First-principles data

MnFePdNi5 in P4/mmm
functional: PBEsol+DMFT
long-time d-shell moment in the paramagnet (maximum over sites): 3.489 μB
largest instantaneous d-shell magnetic moment: 3.662 μB

Mn7FeAl8 in Fd-3m, dopants far apart
functional: PBEsol+DMFT
long-time d-shell moment in the paramagnet (maximum over sites): 2.381 μB
largest instantaneous d-shell magnetic moment: 2.812 μB

ordered Mo0.25W0.75C in Cm
functional: PBEsol+DMFT
long-time d-shell moment in the paramagnet (maximum over sites): 0.093 μB
largest instantaneous d-shell magnetic moment: 1.723 μB
quasiparticle mass enhancement factor m*/mb: 1.027

CoIn2 in Fm-3m, with the lattice vectors of PdIn2
functional: PBEsol+DMFT
long-time d-shell moment in the paramagnet (maximum over sites): 0.551 μB
largest instantaneous d-shell magnetic moment: 1.487 μB
quasiparticle mass enhancement factor m*/mb: 1.769

InGaV2O8 in C2/m
functional: PBEsol+DMFT
long-time d-shell moment in the paramagnet (maximum over sites): 0.000 μB
largest instantaneous d-shell magnetic moment: 1.475 μB

ordered TaVSi2Sb1.5P0.5 in I4mm
functional: PBEsol+DMFT
long-time d-shell moment in the paramagnet (maximum over sites): 0.135 μB
largest instantaneous d-shell magnetic moment: 1.825 μB
quasiparticle mass enhancement factor m*/mb: 1.133

Ta4WRu in P4/mmm
functional: PBEsol+DMFT
long-time d-shell moment in the paramagnet (maximum over sites): 0.086 μB
largest instantaneous d-shell magnetic moment: 1.501 μB
quasiparticle mass enhancement factor m*/mb: 1.024

V10Mo in C2/m
functional: PBEsol+DMFT
long-time d-shell moment in the paramagnet (maximum over sites): 0.336 μB
largest instantaneous d-shell magnetic moment: 1.922 μB
quasiparticle mass enhancement factor m*/mb: 1.326

ordered MgMnSi0.5Ge0.5 in Imma
functional: PBEsol+DMFT
remark: not the ground state
long-time d-shell moment in the paramagnet (maximum over sites): 2.699 μB
largest instantaneous d-shell magnetic moment: 3.079 μB

Mg6Ni2Ag in P-3m1
functional: PBEsol+DMFT
long-time d-shell moment in the paramagnet (maximum over sites): 0.055 μB
largest instantaneous d-shell magnetic moment: 0.858 μB
quasiparticle mass enhancement factor m*/mb: 1.133

YNiIn5 in P4/mmm
functional: PBEsol+DMFT
long-time d-shell moment in the paramagnet (maximum over sites): 0.046 μB
largest instantaneous d-shell magnetic moment: 0.965 μB
quasiparticle mass enhancement factor m*/mb: 1.069

Mn2CoAl2B2 in Cmmm
functional: PBEsol+DMFT
long-time d-shell moment in the paramagnet (maximum over sites): 0.409 μB
largest instantaneous d-shell magnetic moment: 1.865 μB

YCr2Ga2 in I4/mmm
functional: PBEsol+DMFT
long-time d-shell moment in the paramagnet (maximum over sites): 3.915 μB
largest instantaneous d-shell magnetic moment: 4.084 μB

ScNb2Si2 in P4/mbm
functional: PBEsol+DMFT
long-time d-shell moment in the paramagnet (maximum over sites): 0.103 μB
largest instantaneous d-shell magnetic moment: 1.735 μB
quasiparticle mass enhancement factor m*/mb: 1.075

ordered FeIn1.5Ga0.5Se4 in C2
functional: PBEsol+DMFT
long-time d-shell moment in the paramagnet (maximum over sites): 3.308 μB
largest instantaneous d-shell magnetic moment: 3.385 μB

CuCr5Se8 in I-4m2, point defect Co_Cr (4-fold site), 1 out of 10
functional: PBEsol+DMFT
long-time d-shell moment in the paramagnet (maximum over sites): 3.913 μB
largest instantaneous d-shell magnetic moment: 4.068 μB